Simulation summary

O3-sodium cobalt oxide | MACE-MPA-0+D3(BJ) (machine-learned potential) | unit-cell volume (hexagonal axes) 115.4 Å³ | number of formula units Z 3 | volume per atom 9.616 Å³
H4 K2 Mg1 (space group I4/mmm) | HSE06+D3 | unit cell volume (14 atoms) 203.1 Å³
K1 Li3 Se6 Th2 (space group C2/m) | r²SCAN+rVV10 | cell volume (24 atoms) 629.8 Å³
RbTl2BS3 (space group P21) | r²SCAN+rVV10 | unit cell volume 363.3 Å³ | number of atoms in the cell 14 | volume per atom 25.95 Å³
Rh2 Ta1 (space group Cmmm) | OFR2 | unit cell volume 176.9 Å³ | number of formula units Z 4
Br6 Pb1 Rb2 Zn1 (space group C2/m) | r²SCAN+rVV10 | unit-cell volume (20 atoms) 634.8 Å³ | volume per atom 31.74 Å³
Al2 Cu1 Ni3 (space group P3m1) | MACE-MPA-0 (machine-learned potential) | unit cell volume (Z = 1) 73.03 Å³
Zn2SiF8 (space group C2/m) | r2SCAN | conventional cell volume 237.1 Å³ | number of atoms in the cell 22
B1 Ti1 W1 (space group Cmcm) | r2SCAN | unit cell volume 146.9 Å³ | number of formula units Z 4
hexagonal cadmium telluride | LDA | cell volume V 130.3 Å³ | number of atoms in the cell 4 | volume per atom 32.56 Å³
Al1 As5 In6 N2 (space group Cm) | PBE | conventional cell volume (28 atoms) 690.4 Å³
ordered Mg0.5Cd0.5Se (space group P3m1) | PET-OMAD-S (machine-learned potential) | cell volume 217.4 Å³ | number of atoms in the cell 8 | volume per atom 27.17 Å³
CsCl-type PdLi (space group Pm-3m) | LDA | unit cell volume (2 atoms) 24.20 Å³
ZnIn3PTe4 (space group P1) | r2SCAN | unit cell volume (9 atoms) 290.0 Å³
Cr2GeTe6 (space group P-31m) | r²SCAN+rVV10 | cell volume (9 atoms) 236.9 Å³
Cd1 O5 Sn2 (space group Cmcm) | HSE06 | cell volume (32 atoms) 447.7 Å³ | volume per atom 13.99 Å³